1. monoclinic AuScSnTe$_{3}$ (P2$_{1}$/m): r2SCAN+rVV10 calculated least direct gap with spin-orbit coupling 0.41 eV
2. trigonal NaTlTeF$_{6}$ (P$\bar{3}$1c): r²SCAN calculated least direct gap with spin-orbit coupling 3.77 eV
3. Cs4OsO6 (R-3c): r²SCAN calculated least direct gap with spin-orbit coupling 1.73 eV
4. monoclinic Rb$_{2}$LiPaTe$_{4}$ (P2/m): r2SCAN+rVV10 calculated least direct gap with spin-orbit coupling 0.76 eV
5. monoclinic BiZnO$_{2}$F (P2$_{1}$/m): r2SCAN+rVV10 calculated least direct gap with spin-orbit coupling 3.61 eV
6. CsTlI2Br6 (P-1): r2SCAN+rVV10 calculated least direct gap with spin-orbit coupling 1.30 eV
7. tetragonal Rb$_{2}$TlZnCl$_{5}$ (I4/mcm): r2SCAN+rVV10 calculated least direct gap with spin-orbit coupling 4.02 eV
8. orthorhombic Cs$_{2}$TiTeS$_{2}$ (Cmcm): r2SCAN+rVV10 calculated least direct gap with spin-orbit coupling 1.21 eV